Formula; Symmetry; Functional; Result
Ga2AlBAs4; P3m1; GFN1-xTB (tight binding); unit cell volume (Z = 1) 164.9 Å³
VSb2Te4; R-3m; r2SCAN+rVV10; "unit cell volume (hexagonal axes) 634.2 Å³; number of formula units Z 3"
V₅Mo; Cmmm; DFT (r2SCAN); "unit-cell volume (Z = 2) 163.5 Å³; volume per atom 13.62 Å³"
thallium(III) oxychloride (TlOCl); Pmmn; PET-OMat-S+D3(BJ) (machine-learned potential); "volume of the unit cell 128.4 Å³; number of atoms in the cell 6; volume per atom 21.41 Å³"
HfMnHg₂; P4/nmm; DFT (r2SCAN); "unit cell volume 160.4 Å³; number of formula units Z 2"
CsKAs₂O₄; C2; DFT-LDA; "volume of the unit cell 300.4 Å³; number of atoms in the cell 16"
Hf2S; Pnnm; DFT (r2SCAN); "unit-cell volume 645.5 Å³; number of formula units Z 12"
BaSrYNbO₆; F4̄3m; DFT (r2SCAN); conventional cell volume (40 atoms) 593.6 Å³
matlockite-type BaFI; P4/nmm; PBEsol+D3; volume of the unit cell (6 atoms) 164.9 Å³
Ti₂CuC; P6₃/mmc; r2SCAN+SOC; unit cell volume (Z = 2) 103.2 Å³
ZrTiGe; P4/nmm; PET-OMat-S (machine-learned potential); "unit cell volume 109.4 Å³; number of atoms in the cell 6"
Ba₄Sn₃O₁₀; I4/mmm; DFT (r2SCAN); "cell volume V (Z = 2) 512.0 Å³; volume per atom 15.06 Å³"